Simulation summary

DFT (PBEsol) predicts that AgHfPd (space group P4/nmm, No. 129) has a Voigt–Reuss–Hill shear modulus of 47.06 GPa, a VRH-averaged elastic modulus E of 127.0 GPa, a C11 of 165.3 GPa, a C12 of 138.9 GPa, a C13 of 117.9 GPa and a C33 of 179.1 GPa.
r2SCAN's bands fitted to HSE06's (with spin-orbit coupling) gives Na2GeS3 (space group P2_1/c, No. 14) a bandgap of the input band structure (HSE06 with SOC) of 3.68 eV.
DFT (r2SCAN) predicts that Ba3In2Sn4 (space group C2/m, No. 12) has an electric field gradient (EFG) Vzz at indium nuclei of 7.24 ×10²¹ V/m², an electric field gradient asymmetry η at the indium nucleus of 0.72, an absolute value of eQV_zz/h at the indium nucleus of 135 MHz and a highest nuclear quadrupole resonance frequency of indium of 21.5 MHz.
DFT (PBEsol) predicts that calcite LuBO3 (space group R-3c) has a total (electronic + ionic) dielectric constant of 12.8.
DFT (r2SCAN) predicts that TaBe3 (space group R-3m) has a real dielectric function ε1(633 nm) of -0.23 and an imaginary relative permittivity (2nk) at 633 nm of 20.
DFT (r2SCAN) gives LiAgGa2Te4 (space group I-42m, No. 121) (remark: without LO-TO splitting) a highest-frequency Γ mode without LO–TO splitting of 343 cm-1.
DFT (r2SCAN) predicts that TiMn3Pt12 (space group P4/mmm) has a Ti 3d PDOS at EF (states/eV/Ti atom) of 0.41, a Mn 3d PDOS at EF (states/eV/Mn atom) of 0.20 and a Pt 5d PDOS at EF (states/eV/Pt atom) of 0.77.
PET-MAD-S 1.6 (machine-learned potential) predicts that the (100) surface of Hf4RuRh3 (space group I4/mmm) (6.8 Å film) has an E_surf of 1.91 J/m².
hybrid DFT (HSE06) predicts that Rb5CuAs2 (space group R-3m, No. 166) has a calculated minimum direct band gap of 1.360 eV.
DFT (r2SCAN) predicts that Sr2La6Cu3TiO16 (space group Cmmm, No. 65) has a density of 6.57 g/cm^3.
DFT (r2SCAN) predicts that Mg2Ga5 (space group I4/mmm, No. 139) has a λep of 0.38, a Σλ_ν/λ for the three lowest phonon branches (ν = 1–3) of 20 %, a SC transition temperature (Tc) of 0.14 K, an anisotropic superconducting transition temperature of 0.16 K, a McMillan Tc of 0.17 K and a critical temperature Tc estimated with the Allen–Dynes equation of 0.17 K.
r2SCAN+U gives SrFe2(SeO3)4 (space group P2/m, No. 10) (T = 600 K) a single-grain lattice thermal conductivity κl (a axis, 100 nm grain) of 1.3 W m⁻¹ K⁻¹, a single-grain lattice thermal conductivity κl (b axis, 100 nm grain) of 2.1 W m⁻¹ K⁻¹ and a lattice contribution to the thermal conductivity along c within one grain of size 100 nm of 1.4 W m⁻¹ K⁻¹.
G₀W₀@r2SCAN gives KSb (space group P21/c) (on the r2SCAN+rVV10 structure) a calculated lowest direct bandgap of 1.58 eV. Experimentally, it has a band gap of 0.9 eV.
DFT (r2SCAN) gives Re17Fe12 (space group I-43m, No. 217) a shear modulus μ of 77 GPa and a modulus of elasticity of 213 GPa.
r2SCAN+rVV10 predicts that Fe(SCN)2 (space group C2/m) has a mean Bader charge on iron atoms of 1.32 e, a mean Bader charge on carbon atoms of 0.60 e, a mean Bader charge on nitrogen atoms of -1.42 e and a mean Bader charge on sulfur atoms of 0.15 e.
r2SCAN+U predicts that DyFeO3 orthoferrite has a dysprosium 5d occupation number per atom of 1.2, a dysprosium 5d band centre (filled states only, valence band top at zero) of -3.13 eV, an iron 3d occupation number per atom of 5.7, an iron 3d band centre (filled states only, valence band top at zero) of -5.44 eV, an oxygen 2p occupation number per atom of 5.0 and an oxygen 2p band centre (filled states only, valence band top at zero) of -2.51 eV.
r2SCAN+rVV10 predicts that PbTe3 (space group P4/mmm, No. 123) has an elastic stiffness constant C11 of 75.3 GPa, an elastic stiffness constant C12 of 59.3 GPa, an elastic stiffness constant C13 of 15.2 GPa, an elastic stiffness constant C33 of 114 GPa, an elastic stiffness constant C44 of 2.6 GPa and an elastic stiffness constant C66 of 47.1 GPa.
DFT (r2SCAN) predicts that HgZnS2 (space group I-42d) (remark: signs depend on the cell's orientation) has a piezoelectric strain coefficient d14 of 11.7 pC/N and a piezoelectric strain coefficient d36 of 13.2 pC/N.
hybrid DFT (HSE06) gives the Al–vacancy complex (Al_Ga–Vac_Ga) in InGaZnO4 (IGZO) (space group P2/m, No. 10) (ordered arrangement of the alloy atoms) (remark: the host may rearrange around Al_Ga–v_Ga(0); Al_Ga–v_Ga can rearrange into a lower defect) a net spin moment at charge 0 of 1 μB.
r2SCAN+rVV10 predicts that NaBaInSe3 (space group Cmcm, No. 63) has an electron DOS effective mass of 0.35 m_e, a CB effective density of states at 300 K of 5.1e+18 cm^-3, an energy separation between the two lowest conduction bands of 0.25 eV, a hole effective mass of 1.2 m_e, a density-of-states mass md* for holes of 2.0 m_e and an effective density of states for holes at T = 300 K of 7e+19 cm^-3.
DFT (r2SCAN) gives TiTa2C3 (space group Immm, No. 71) a shear modulus μ of 230 GPa and a modulus of elasticity of 556 GPa.
DFT (r2SCAN) predicts that Bi7Ru16AsO48 (space group Cm, No. 8) has a formation energy of -1.15 eV/atom.
r2SCAN+rVV10 gives the palladium monotelluride (10-10) [P6_3/mmc]/niobium nitride (10-10) [P-6m2] interface a work of separation of 0.654 J/m², a smallest cross-interface atomic separation of 2.17 angstrom and a contact potential difference of -0.644 eV.
DFT (r2SCAN) gives Sr2BiSnO6 (space group P2_1/c, No. 14) an electric field gradient (EFG) Vzz at strontium nuclei of -5.01 ×10²¹ V/m², an electric field gradient asymmetry η at the strontium nucleus of 0.15, an absolute value of eQV_zz/h at the strontium nucleus of 36.9 MHz, a highest nuclear quadrupole resonance frequency of strontium of 6.14 MHz, an electric field gradient (EFG) Vzz at bismuth nuclei of -3.18 ×10²¹ V/m² and an electric field gradient asymmetry η at the bismuth nucleus of 0.94.